{"formula": "Ti2Ir2Rh3Pt", "sg": "Fmmm", "xc": "WC", "remark": "doubtful: it includes the strain energy of another functional's geometry", "ΔE_mix vs. P4/mmm TiIrPt2 and P4/mmm TiIrRh2 [meV atom⁻¹]": -19.41}